Simulation summary

compound	space group	functional	result
Fe6Ga	R-3m	DFT (PBEsol)	current-weighted MFP at room temperature 5.0 nm; spin polarisation of the current towards the majority spin 55 %
Heusler Rh2MnSn	Fm-3m	DFT (PBEsol)	current-weighted MFP at room temperature 13 nm; spin polarisation of the current towards the majority spin 50 %
YCo2In	Pmma	DFT (PBEsol)	current-weighted MFP at room temperature 1.6 nm; absolute spin polarisation of the current 0.0 %